Calculated properties

| formula | space group | case | theory | remark | result | experiment |
|---|---|---|---|---|---|---|
| RuZnGe4 | I4/mcm | - | r²SCAN | - | electric field gradient V_zz at Zn -8.41 ×10²¹ V/m²; zinc electric field gradient (EFG) asymmetry parameter 0.00; magnitude of C_Q(Zn) 24.8 MHz; frequency of the uppermost Zn NQR line 7.44 MHz; electric field gradient V_zz at Ge 4.84 ×10²¹ V/m²; germanium electric field gradient (EFG) asymmetry parameter 0.67 | - |
| beta-tungsten | - | - | r²SCAN | - | average linear thermal expansivity at T = 300 K 4.3 ppm/°C; average linear CTE (300–1000 K) 4.5 ppm/°C; mean linear CTE at 300 K (full QHA) 4.4 ppm/°C; Grüneisen parameter γ at 300 K 1.65; (∂P/∂T)_V at 300 K 4.1 MPa/K; zero-point lattice expansion ΔV/V 0.16 % of volume | W (Im-3m): Grüneisen parameter = 1.62 (derived from expansion, compressibility and heat capacity); W (α, Im-3m): linear thermal expansion coefficient = 4.6 10⁻⁶/K |
| Ba3Rh(CN)3 | P63/m | electrons | r²SCAN + SOC | The undoped crystal's own electrons and holes change the coefficient by 10 μV/K or more up to 10¹⁸ per cm³ at 600 K and up to 10¹⁹ at 900 K, and the second set's often at heavier doping and lower temperature too. Those values hang on the gap, and on giving electrons and holes the same relaxation time. r2SCAN usually makes a gap too narrow. HSE06 gives these bands a gap of 0.97 eV | Seebeck coefficient α for a doping density of 1e+18/cm³ at 600 K -363 μV/K; Seebeck coefficient α for a doping density of 1e+19/cm³ at 600 K -353 μV/K; Seebeck coefficient α for a doping density of 1e+20/cm³ at 600 K -172 μV/K; Seebeck coefficient α for a doping density of 1e+21/cm³ at 600 K -40 μV/K | - |
| Ca2ZnIrO6 | C2/m, monoclinic | - | r²SCAN and HSE06 | - | ν of the strongest IR band 604 cm^-1; intensity of the strongest infrared line 1889 km/mol; summed IR intensity ΣI_IR 10897 km/mol; highest infrared-active longitudinal optical mode frequency 765 cm^-1 | - |